GGA-PBEsol run on Mn2In [Cmcm] (remark: not the ground state) finished: density = 8.237 g/cm³, mean distance to the nearest neighbour = 2.646 Å, lattice constant a = 2.921 Å, lattice constant b = 13.67 Å, lattice constant c = 4.535 Å, mean distance from the Mn site to its 12 nearest neighbours = 2.785 Å
r2SCAN+rVV10 run on monolayer Bi2Se3 in contact with Ti2CCl2 finished: unrelaxed work of separation = 0.247 J/m², spacing = 3.37 Å, work function of the contact = 4.45 eV, change of vacuum level on adding the sheet = 0.347 eV
r²SCAN run on orthorhombic BaSrCa [Fmm2] finished: energy of formation = 0.01 eV/atom
r2SCAN+rVV10 run on amorphous Ga–Ge–Se (5 at.% Ga, 23 at.% Ge and 72 at.% Se) (remark: a learned potential made the glass) finished: mean Born charge (Ga) = 2.35 e, mean Born charge (Ge) = 2.38 e, mean Born charge (Se) = -0.92 e